Computed values

Within r2SCAN, hexagonal BFeTa [P-62m, No. 189] is found to have a ρλ along the worst axis of 37.7 ×10⁻¹⁶ Ω m² and a current spin polarisation P of -5 %.